Calculated properties

* As2O3 [P-421c]: evGW0 from r2SCAN least direct gap by evGW0 6.18 eV; vs experimental value: As2O3 (monoclinic, P21/c): band gap = 4.0 eV
* BaSiSe3 [Pnma]: evGW0 from r2SCAN least direct gap by evGW0 3.60 eV